1. LiInW2O8 in C2/c: r2SCAN meta-GGA D_calc 7.41 g cm⁻³, ΔE vs. competing phases -37 meV/atom, atomization energy per atom 5.82 eV per atom [expt.: density 7.31 g/cm³ (single crystal)]
2. U4Os7Si6 (uranium osmium silicide) in I4/mmm, no. 139: r2SCAN meta-GGA D_calc 14.16 g cm⁻³, ΔE vs. competing phases 42 meV/atom, atomization energy per atom 6.86 eV per atom, electronic DOS g(E_F) 0.65 per eV per atom
3. amorphous Si78Al22 oxynitride with 60% N: r²SCAN+rVV10 (remark: a learned potential made the glass) material density 2.90 g cm⁻³
4. VO (vanadium oxide) in C2/m, no. 12: r²SCAN+U D_calc 5.55 g cm⁻³, ΔE vs. competing phases 25 meV/atom [expt.: VO (Fm-3m): density 5.76 g/cm³ (288 to 298 K)]
5. Ca3SnSe4 in Cmmm: r2SCAN meta-GGA D_calc 4.32 g cm⁻³, ΔE vs. competing phases 38 meV/atom, atomization energy per atom 4.27 eV per atom
6. a-Fe57Co21Ta12Mo10 (at.%): r2SCAN meta-GGA (remark: a learned potential made the glass) material density 9.76 g cm⁻³
7. SnV6O12 in R-3: r2SCAN meta-GGA D_calc 5.39 g cm⁻³, ΔE vs. competing phases 68 meV/atom, atomization energy per atom 5.90 eV per atom, electronic DOS g(E_F) 0.33 per eV per atom
8. Tc2Ga3Si (technetium gallium silicide) in P4mm, no. 99: r2SCAN meta-GGA D_calc 8.57 g cm⁻³, ΔE vs. competing phases 100 meV/atom, atomization energy per atom 4.57 eV per atom, electronic DOS g(E_F) 0.56 per eV per atom